{"compound": "ScAlN2(110)/FeCo(110) interface", "method": "r2SCAN+rVV10", "remark": "an idealized interface; this method failed its lab check", "clamped-ion inverse interface capacitance [m²/F]": -1.1, "clamped-ion EOT penalty [Å]": -0.4}